Computed values

ScGeSb (P4/nmm) by DFT-PBEsol => volume of the unit cell (Z = 2) 124.9 Å³
Co-Ni-Al compound CoNiAl5 (R3m) by DFT-PBEsol => unit cell volume (hexagonal axes, Z = 3) 290.2 Å³
Ti3N (P6322) by MACE-MPA-0 (machine-learned potential) => cell volume V 111.0 Å³, number of formula units Z 2
As (Pm-3m) by PBE+D3(BJ) => unit cell volume 19.52 Å³, number of atoms in the cell 1, volume per atom 19.52 Å³
Rb2LaNb2O7 (rubidium lanthanum niobium oxide) (Cmcm) by DFT-r2SCAN => cell volume V 728.2 Å³, number of formula units Z 4, volume per atom 15.17 Å³
Cu5Al (P-62m) by DFT-PBEsol => cell volume V (6 atoms) 70.40 Å³
BeB2C2 (Pmmn) by DFT-PBE => volume of the unit cell (Z = 4) 156.6 Å³
Mg2ZnP2 (P21/c) by HSEsol => volume of the unit cell 360.8 Å³, number of atoms in the cell 20, volume per atom 18.04 Å³
Pb2HfTiO6 (Pmm2) by vdW-DF => cell volume V (10 atoms) 144.1 Å³
SiB20P20 (P1) by DFT-r2SCAN => cell volume 970.9 Å³, number of atoms in the cell 82
SnGe2Te3 (Cm) by DFT-PBE => volume of the unit cell (Z = 2) 360.7 Å³, volume per atom 30.06 Å³
Sb4MnSe8 (R-3m) by DFT-PBEsol => volume of the unit cell (hexagonal axes, 39 atoms) 971.3 Å³
Y2MnRu3 (P63/mmc) by DFT-r2SCAN => unit cell volume 214.2 Å³, number of formula units Z 2, volume per atom 17.85 Å³
Nb6Ni16Ge3As4 (R-3m) by DFT-r2SCAN => cell volume V (hexagonal axes) 1113 Å³, number of atoms in the cell 87
La6PAs5 (C2/m) by DFT-r2SCAN => volume of the conventional unit cell (Z = 2) 707.9 Å³, volume per atom 29.49 Å³
Ca2In3GaB4O14 (R3) by SevenNet-0 (machine-learned potential) => unit cell volume (hexagonal axes) 1141 Å³, number of formula units Z 3